1. monoclinic SrNi(PO4)2 (No. 12): r2SCAN+U shifted to the HSE06 gap refractive index at 589 nm for light polarized at 36° to a 2.18, RI at 589 nm (31° from the c axis) 2.48, RI at 589 nm (along b) 2.55
2. triclinic Rb2AgPS4 (No. 2): r2SCAN+rVV10 shifted to the HSE06 gap index of refraction at 15° to the b-axis for a wavelength of 589 nm 2.07, RI at 589 nm (19° from the c axis) 2.15, refractive index at 589 nm for light polarized at 12° to a 2.16
3. Ba3YAl2O8 (P2/c): r2SCAN shifted to the HSE06 gap RI at 589 nm (along b) 1.83, refractive index at 589 nm for light polarized at 11° to a 1.90, RI at 589 nm (15° from the c axis) 2.33
4. monoclinic Bi4ZnO9 (No. 13): r2SCAN shifted to the HSE06 gap refractive index at 589 nm for light polarized at 8° to a 2.54, RI at 589 nm (along b) 2.65, refractive index n for 589 nm light polarised almost normal to the a–b plane 2.71
5. monoclinic AgVOF4 (No. 14): r2SCAN shifted to the HSE06 gap RI at 589 nm (28° from the c axis) 1.90, RI at 589 nm (along b) 2.01, refractive index at 589 nm for light polarized at 37° to a 2.02
6. monoclinic C9H9ClO3 (No. 4): r2SCAN+rVV10 shifted to the HSE06 gap RI at 589 nm (along b) 1.58, refractive index at 589 nm for light polarized at 30° to a 1.77, RI at 589 nm (45° from the c axis) 1.86
7. monoclinic CsK3Bi2O5 (No. 8): r2SCAN shifted to the HSE06 gap n (E ∥ a, λ = 589 nm) 1.84, n(589 nm, E ⊥ ab) 1.91, RI at 589 nm (along b) 1.93
8. rhombohedral Rb3TaPoSe3 (No. 160): r2SCAN shifted to the HSE06 gap + spin-orbit coupling ordinary index n_o at 589 nm (E ⊥ c) 2.38, index of refraction for c-polarized light (589 nm) 2.53